V2Ta3Nb2C7 (R3m)
functional: PBEsol+DMFT
Sommerfeld parameter γ: 14.76 mJ/(mol K²)

Hf3TiP4 (P3m1)
functional: PBEsol+DMFT
Sommerfeld parameter γ: 5.560 mJ/(mol K²)